{"formula": "Ti3TaSe8", "sg": "P-3m1", "xc": "DFT (LDA)", "unit cell volume [Å³]": 239.9, "number of atoms in the cell": 12, "volume per atom [Å³]": 19.99}
{"formula": "MoV2TaP4", "sg": "Pmm2", "xc": "DFT (r2SCAN)", "volume of the conventional unit cell [Å³]": 113.6, "number of atoms in the cell": 8, "volume per atom [Å³]": 14.20}
{"formula": "AmSc2Ba3O9", "sg": "P-3m1", "xc": "DFT (r2SCAN)", "unit-cell volume (15 atoms) [Å³]": 221.4, "volume per atom [Å³]": 14.76}
{"formula": "trimanganese silicide (Mn3Si)", "sg": "P42/n", "xc": "DFT (r2SCAN)", "unit cell volume (32 atoms) [Å³]": 442.2}
{"formula": "ScEu2O3Cl", "sg": "P4/nmm", "xc": "DFT-PBE", "unit cell volume (14 atoms) [Å³]": 235.5, "volume per atom [Å³]": 16.82}
{"formula": "ZrTiN2", "sg": "R-3m", "xc": "MACE-MPA-0 (machine-learned potential)", "cell volume (hexagonal axes, 24 atoms) [Å³]": 261.9}
{"formula": "Sc2MnAlBi", "sg": "P4/nmm", "xc": "r2SCAN+rVV10", "unit-cell volume [Å³]": 220.7, "number of atoms in the cell": 10}
{"formula": "Ir3La8Si3", "sg": "R3", "xc": "DFT-PBE", "unit cell volume (hexagonal axes) [Å³]": 1150, "number of formula units Z": 3}
{"formula": "Na2CsTe2", "sg": "P21/m", "xc": "r2SCAN+rVV10", "unit-cell volume (10 atoms) [Å³]": 369.5, "volume per atom [Å³]": 36.95}
{"formula": "SiGe", "sg": "P63/mmc", "xc": "SCAN", "unit cell volume (4 atoms) [Å³]": 70.94}
{"formula": "tetragonal tungsten disilicide", "xc": "PET-OMAD-S (machine-learned potential)", "cell volume [Å³]": 80.27, "number of atoms in the cell": 6, "volume per atom [Å³]": 13.38}
{"formula": "Ga3Zn3Ti2", "sg": "Pmmm", "xc": "DFT (r2SCAN)", "unit-cell volume [Å³]": 117.9, "number of atoms in the cell": 8}
{"formula": "MoTaHfSe6", "sg": "P3", "xc": "r2SCAN+rVV10", "unit cell volume [Å³]": 1277, "number of atoms in the cell": 54, "volume per atom [Å³]": 23.64}
{"formula": "AgAl5", "sg": "Pmma", "xc": "PET-OMat-S (machine-learned potential)", "volume of the unit cell [Å³]": 204.2, "number of atoms in the cell": 12}
{"formula": "Sc2CaK2S5", "sg": "Cm", "xc": "r2SCAN+rVV10", "unit cell volume (Z = 2) [Å³]": 449.0}
{"formula": "Ru3Ta2Y", "sg": "P4/mmm", "xc": "DFT (r2SCAN)", "unit cell volume [Å³]": 103.4, "number of formula units Z": 1, "volume per atom [Å³]": 17.24}
{"formula": "PbBiO2Cl", "sg": "Cmcm", "xc": "PET-MAD-S 1.6+D3(BJ) (machine-learned potential)", "unit cell volume (Z = 4) [Å³]": 386.6, "volume per atom [Å³]": 19.33}
{"formula": "Al2Y4O", "sg": "I4/mmm", "xc": "DFT (r2SCAN)", "unit cell volume [Å³]": 337.5, "number of formula units Z": 2}
{"formula": "zincblende cadmium sulfide", "xc": "LAK", "volume of the unit cell [Å³]": 212.4, "number of formula units Z": 4}
{"formula": "Ti3Ta3Al2C4", "sg": "P3m1", "xc": "MACE-MPA-0 (machine-learned potential)", "volume of the unit cell (12 atoms) [Å³]": 155.2}
{"formula": "Ba2In2O5", "sg": "Ima2", "xc": "DFT-PBEsol", "volume of the unit cell (Z = 4) [Å³]": 607.1}
{"formula": "Bi2Ba5OTe", "sg": "P4/mmm", "xc": "MACE-MPA-0 (machine-learned potential)", "unit cell volume (9 atoms) [Å³]": 364.0}
{"formula": "Zn3O4", "sg": "Fd-3m", "xc": "DFT-PBEsol", "cell volume (56 atoms) [Å³]": 594.1}
{"formula": "Ru2TbP2", "sg": "I4/mmm", "xc": "DFT-PBE", "volume of the conventional unit cell (10 atoms) [Å³]": 158.0, "volume per atom [Å³]": 15.80}